Ca2CeTaN4 (space group P2/m) | HSE06 | computed electronic band gap 0.0 eV